Calculated properties

formula & symmetry & theory & result \\
\hline
Mg3ZnBi & P21/m & r²SCAN & distance to the convex hull 88 meV/atom; atomization energy per atom 1.90 eV/atom; density of states at the Fermi level 0.27 per eV per atom; γ$_{bare}$ 3.15 mJ/(mol K²); mass per unit volume 5.02 g/cm³; heat of formation with spin-orbit effects included -0.109 eV/atom \\
Sc$_5$Ag$_4$In & P4/mmm & r²SCAN & distance to the convex hull 13 meV/atom; atomization energy per atom 3.73 eV/atom; density of states at the Fermi level 0.73 per eV per atom; γ$_{bare}$ 17.1 mJ/(mol K²); mass per unit volume 6.27 g/cm³ \\